First-principles data

LuPd₂Cu₂ intermetallic (Cmmm) was studied in PBEsol, where its cell volume per atom equals 14.8 A^3/atom.
Ti₂W₃O₁₂ (titanium tungsten oxide) (Pbcn) was studied in r2SCAN, where its cell volume per atom equals 17.3 A^3/atom.
Within PET-MAD-S 1.6 (machine-learned potential), Cs₂NaInH₆ (cesium sodium indium hydride) (Fm3̄m) (at 1.5 GPa) is found to have a cell volume per atom of 16.4 A^3/atom.
Within PBEsol, Sr₂HfZrP₄ (strontium hafnium zirconium phosphide) (P2/m) (P2/m order with 46% unlike pairs) is found to have a cell volume per atom of 22.0 A^3/atom.